Formula  Space group  System  Functional  Remark  Result
BaTe  P63/mmc  substitutional samarium impurity at the barium site (Sm(Ba)), optimal growth conditions for forming the defect  r²SCAN+rVV10 with HSE06 band edges  further charges may be stable  formation energy with Fermi level in mid gap 0.02 eV
Cu2Au6Ge  C2/m  -  r²SCAN  -  energy of formation 0.0 eV per atom
CdMgCaCl6  P-31c  -  r²SCAN+rVV10 shifted to the HSE06 gap  -  refractive index at 589 nm (across c) 1.78; refractive index at 589 nm (along c) 1.77
Cs7Cd3Br13  I4/mcm  -  r²SCAN+rVV10  -  mean Bader basin volume (Cs) 39.2 Å³; mean Bader basin volume (Cd) 19.1 Å³; mean Bader basin volume (Br) 41.7 Å³